At the r2SCAN + spin-orbit coupling level, n-type carriers in rock-salt AgF (Fm-3m) (remark: The undoped crystal's own electrons and holes change the coefficient by 10 μV/K or more up to 10²⁰ per cm³ at 300 K, up to 10²⁰ at 600 K and up to 10²⁰ at 900 K, and the second set's often at heavier doping and lower temperature too. Those values, of which some even have their sign reversed, hang on the overlap, and on giving electrons and holes the same relaxation time. r2SCAN can close a real gap. HSE06 gives these bands a gap of 1.31 eV) shows a S at carrier concentration 1e+18 cm⁻³ and T = 600 K of 21 uV/K, a S at carrier concentration 1e+19 cm⁻³ and T = 600 K of 17 uV/K and a S at carrier concentration 1e+20 cm⁻³ and T = 600 K of -16 uV/K.

At the HSE06 + spin-orbit coupling level, mobile holes (h⁺) in Rh2O3(II)-type Al2O3 shows a S at carrier concentration 1e+18 cm⁻³ and T = 600 K of 787 uV/K, a S at carrier concentration 1e+19 cm⁻³ and T = 600 K of 589 uV/K, a S at carrier concentration 1e+20 cm⁻³ and T = 600 K of 394 uV/K and a S at carrier concentration 1e+21 cm⁻³ and T = 600 K of 223 uV/K.

At the r2SCAN + spin-orbit coupling level, mobile holes (h⁺) in Ti4Ca3SrO12 (Pm) shows a S at carrier concentration 1e+18 cm⁻³ and T = 600 K of 834 uV/K, a S at carrier concentration 1e+19 cm⁻³ and T = 600 K of 636 uV/K, a S at carrier concentration 1e+20 cm⁻³ and T = 600 K of 438 uV/K and a S at carrier concentration 1e+21 cm⁻³ and T = 600 K of 246 uV/K.

At the HSE06 + spin-orbit coupling level, holes in AgCdAlTe3 (Cm) shows a S at carrier concentration 1e+18 cm⁻³ and T = 600 K of 569 uV/K, a S at carrier concentration 1e+19 cm⁻³ and T = 600 K of 373 uV/K, a S at carrier concentration 1e+20 cm⁻³ and T = 600 K of 191 uV/K and a S at carrier concentration 1e+21 cm⁻³ and T = 600 K of 48 uV/K.

At the HSE06 + spin-orbit coupling level, n-type carriers in SnS (Cmcm) shows a S at carrier concentration 1e+18 cm⁻³ and T = 600 K of -546 uV/K, a S at carrier concentration 1e+19 cm⁻³ and T = 600 K of -349 uV/K, a S at carrier concentration 1e+20 cm⁻³ and T = 600 K of -165 uV/K and a S at carrier concentration 1e+21 cm⁻³ and T = 600 K of -62 uV/K.

According to r2SCAN + spin-orbit coupling, mobile holes (h⁺) in BeHgTe2 (I-42d) has a S at carrier concentration 1e+18 cm⁻³ and T = 600 K of 542 uV/K, a S at carrier concentration 1e+19 cm⁻³ and T = 600 K of 346 uV/K, a S at carrier concentration 1e+20 cm⁻³ and T = 600 K of 167 uV/K and a S at carrier concentration 1e+21 cm⁻³ and T = 600 K of 59 uV/K.

According to HSE06 + spin-orbit coupling, n-type carriers in TaLa3O7 (P-1) has a S at carrier concentration 1e+18 cm⁻³ and T = 600 K of -700 uV/K, a S at carrier concentration 1e+19 cm⁻³ and T = 600 K of -501 uV/K, a S at carrier concentration 1e+20 cm⁻³ and T = 600 K of -303 uV/K and a S at carrier concentration 1e+21 cm⁻³ and T = 600 K of -112 uV/K.

At the HSE06 + spin-orbit coupling level, electrons in CaGa2 (P63/mmc) shows a S at carrier concentration 1e+18 cm⁻³ and T = 600 K of -21 uV/K, a S at carrier concentration 1e+19 cm⁻³ and T = 600 K of -21 uV/K, a S at carrier concentration 1e+20 cm⁻³ and T = 600 K of -23 uV/K and a S at carrier concentration 1e+21 cm⁻³ and T = 600 K of -35 uV/K.

At the r2SCAN + spin-orbit coupling level, mobile holes (h⁺) in GaBiSrO4 (Cmcm) shows a S at carrier concentration 1e+18 cm⁻³ and T = 600 K of 742 uV/K, a S at carrier concentration 1e+19 cm⁻³ and T = 600 K of 544 uV/K, a S at carrier concentration 1e+20 cm⁻³ and T = 600 K of 348 uV/K and a S at carrier concentration 1e+21 cm⁻³ and T = 600 K of 161 uV/K.

At the r2SCAN + spin-orbit coupling level, n-type carriers in SnCuLa3S7 (P63) shows a S at carrier concentration 1e+18 cm⁻³ and T = 600 K of -683 uV/K, a S at carrier concentration 1e+19 cm⁻³ and T = 600 K of -485 uV/K, a S at carrier concentration 1e+20 cm⁻³ and T = 600 K of -289 uV/K and a S at carrier concentration 1e+21 cm⁻³ and T = 600 K of -103 uV/K.

At the HSE06 + spin-orbit coupling level, mobile holes (h⁺) in Ca5SrO6 (C2/m) shows a S at carrier concentration 1e+18 cm⁻³ and T = 600 K of 755 uV/K, a S at carrier concentration 1e+19 cm⁻³ and T = 600 K of 557 uV/K, a S at carrier concentration 1e+20 cm⁻³ and T = 600 K of 361 uV/K and a S at carrier concentration 1e+21 cm⁻³ and T = 600 K of 183 uV/K.

At the r2SCAN + spin-orbit coupling level, mobile holes (h⁺) in ZrIn2Br6 (P4/mnc) shows a S at carrier concentration 1e+18 cm⁻³ and T = 600 K of 680 uV/K, a S at carrier concentration 1e+19 cm⁻³ and T = 600 K of 481 uV/K, a S at carrier concentration 1e+20 cm⁻³ and T = 600 K of 285 uV/K and a S at carrier concentration 1e+21 cm⁻³ and T = 600 K of 104 uV/K.

According to r2SCAN + spin-orbit coupling, mobile holes (h⁺) in Ca5P3O12F (P63/m) (remark: The holes are so heavy that they may hop rather than move in bands, which the calculation assumes) has a S at carrier concentration 1e+18 cm⁻³ and T = 600 K of 811 uV/K, a S at carrier concentration 1e+19 cm⁻³ and T = 600 K of 613 uV/K, a S at carrier concentration 1e+20 cm⁻³ and T = 600 K of 415 uV/K and a S at carrier concentration 1e+21 cm⁻³ and T = 600 K of 220 uV/K.

According to r2SCAN + spin-orbit coupling, n-type carriers in InBa4SbO8 (Cmmm) has a S at carrier concentration 1e+18 cm⁻³ and T = 600 K of -472 uV/K, a S at carrier concentration 1e+19 cm⁻³ and T = 600 K of -277 uV/K and a S at carrier concentration 1e+20 cm⁻³ and T = 600 K of -110 uV/K.

According to HSE06 + spin-orbit coupling, electrons in LiH2PO2 (C2/m) has a S at carrier concentration 1e+18 cm⁻³ and T = 600 K of -664 uV/K, a S at carrier concentration 1e+19 cm⁻³ and T = 600 K of -467 uV/K, a S at carrier concentration 1e+20 cm⁻³ and T = 600 K of -276 uV/K and a S at carrier concentration 1e+21 cm⁻³ and T = 600 K of -114 uV/K.

According to HSE06 + spin-orbit coupling, n-type carriers in ordered CdTe0.5S0.5 (I-42d) has a S at carrier concentration 1e+18 cm⁻³ and T = 600 K of -324 uV/K, a S at carrier concentration 1e+19 cm⁻³ and T = 600 K of -146 uV/K and a S at carrier concentration 1e+20 cm⁻³ and T = 600 K of -45 uV/K.

At the r2SCAN + spin-orbit coupling level, mobile holes (h⁺) in Ba3IrC3N3 (P63/m) (remark: The undoped crystal's own electrons and holes change the coefficient by 10 μV/K or more up to 10¹⁸ per cm³ at 600 K and up to 10¹⁹ at 900 K, and the second set's often at heavier doping and lower temperature too. Those values, of which some even have their sign reversed, hang on the gap, and on giving electrons and holes the same relaxation time. r2SCAN usually makes a gap too narrow. HSE06 gives these bands a gap of 1.15 eV) shows a S at carrier concentration 1e+18 cm⁻³ and T = 600 K of 574 uV/K, a S at carrier concentration 1e+19 cm⁻³ and T = 600 K of 531 uV/K, a S at carrier concentration 1e+20 cm⁻³ and T = 600 K of 334 uV/K and a S at carrier concentration 1e+21 cm⁻³ and T = 600 K of 132 uV/K.

According to r2SCAN + spin-orbit coupling, n-type carriers in NH4AsO2 (P21/c) has a S at carrier concentration 1e+18 cm⁻³ and T = 600 K of -723 uV/K, a S at carrier concentration 1e+19 cm⁻³ and T = 600 K of -525 uV/K, a S at carrier concentration 1e+20 cm⁻³ and T = 600 K of -329 uV/K and a S at carrier concentration 1e+21 cm⁻³ and T = 600 K of -149 uV/K.

According to r2SCAN + spin-orbit coupling, electrons in stannite Cu2HgSnSe4 (I-42m) (remark: The undoped crystal's own electrons and holes change the coefficient by 10 μV/K or more up to 10¹⁸ per cm³ at 300 K, up to 10¹⁹ at 600 K and up to 10²⁰ at 900 K, and the second set's often at heavier doping and lower temperature too. Those values hang on the gap, and on giving electrons and holes the same relaxation time. r2SCAN can close a real gap) has a S at carrier concentration 1e+18 cm⁻³ and T = 600 K of -78 uV/K, a S at carrier concentration 1e+19 cm⁻³ and T = 600 K of -105 uV/K and a S at carrier concentration 1e+20 cm⁻³ and T = 600 K of -104 uV/K.

According to r2SCAN + spin-orbit coupling, electrons in SrPtO3 (Cmcm) (remark: The undoped crystal's own electrons and holes change the coefficient by 10 μV/K or more up to 10¹⁸ per cm³ at 900 K, and the second set's often at heavier doping and lower temperature too. Those values hang on the gap, and on giving electrons and holes the same relaxation time. r2SCAN usually makes a gap too narrow. HSE06 gives these bands a gap of 2.86 eV) has a S at carrier concentration 1e+18 cm⁻³ and T = 600 K of -784 uV/K, a S at carrier concentration 1e+19 cm⁻³ and T = 600 K of -586 uV/K, a S at carrier concentration 1e+20 cm⁻³ and T = 600 K of -388 uV/K and a S at carrier concentration 1e+21 cm⁻³ and T = 600 K of -197 uV/K.

According to r2SCAN + spin-orbit coupling, holes in BaAg2SnTeS3 (P1) (remark: The undoped crystal's own electrons and holes change the coefficient by 10 μV/K or more up to 10¹⁸ per cm³ at 900 K, and the second set's often at heavier doping and lower temperature too. Those values hang on the gap, and on giving electrons and holes the same relaxation time. r2SCAN usually makes a gap too narrow. HSE06 gives these bands a gap of 1.31 eV) has a S at carrier concentration 1e+18 cm⁻³ and T = 600 K of 498 uV/K, a S at carrier concentration 1e+19 cm⁻³ and T = 600 K of 302 uV/K and a S at carrier concentration 1e+20 cm⁻³ and T = 600 K of 129 uV/K.

According to r2SCAN + spin-orbit coupling, holes in Ba2OTe (P4/nmm) has a S at carrier concentration 1e+18 cm⁻³ and T = 600 K of 672 uV/K, a S at carrier concentration 1e+19 cm⁻³ and T = 600 K of 474 uV/K, a S at carrier concentration 1e+20 cm⁻³ and T = 600 K of 282 uV/K and a S at carrier concentration 1e+21 cm⁻³ and T = 600 K of 120 uV/K.

According to HSE06 + spin-orbit coupling, electrons in TaS5 (P21/m) has a S at carrier concentration 1e+18 cm⁻³ and T = 600 K of -12 uV/K, a S at carrier concentration 1e+19 cm⁻³ and T = 600 K of -12 uV/K and a S at carrier concentration 1e+20 cm⁻³ and T = 600 K of -12 uV/K.

At the HSE06 + spin-orbit coupling level, electrons in Ag2Ga2TeSe3 (C2) shows a S at carrier concentration 1e+18 cm⁻³ and T = 600 K of -312 uV/K, a S at carrier concentration 1e+19 cm⁻³ and T = 600 K of -138 uV/K and a S at carrier concentration 1e+20 cm⁻³ and T = 600 K of -43 uV/K.